According to r²SCAN+U, CsCuRu2O8 in R-3 has a unit cell volume (hexagonal axes, 36 atoms) of 610.2 Å³. At the PBE level, Sr2AsH in P4/mmm shows a cell volume V (Z = 1) of 106.9 Å³ and a volume per atom of 26.72 Å³. According to r²SCAN+rVV10, Mg18GeSe6S13 in P1 has a cell volume V (Z = 1) of 702.6 Å³ and a volume per atom of 18.49 Å³. At the HISS level, Sr3VPO8 in R3m shows a conventional cell volume (hexagonal axes, Z = 3) of 518.7 Å³ and a volume per atom of 13.30 Å³. According to r2SCAN, Mg2TaNb2O8 in P-1 has a unit cell volume (Z = 2) of 292.0 Å³. At the r²SCAN+rVV10 level, InSi6Te8 in R-3 shows a unit cell volume (hexagonal axes) of 1343 Å³ and a number of atoms in the cell of 45. According to HSE06, NaLa2Ga3GeAs4O2 in P3m1 has a cell volume (13 atoms) of 288.5 Å³. At the PBE level, manganese bismuthide in P6_3/mmc shows a unit cell volume (4 atoms) of 92.72 Å³. At the r2SCAN level, La8CuAu2 in C2/m shows a unit cell volume of 672.3 Å³ and a number of formula units Z of 2. At the r2SCAN level, SrZn7O8 in P3m1 shows a unit cell volume (16 atoms) of 203.7 Å³. According to r2SCAN, Ba2Mg16Zn in R3m has a volume of the unit cell (hexagonal axes) of 1486 Å³, a number of atoms in the cell of 57 and a volume per atom of 26.07 Å³. At the r2SCAN level, HfSn2 in I4/mmm shows a unit cell volume (Z = 2) of 135.4 Å³.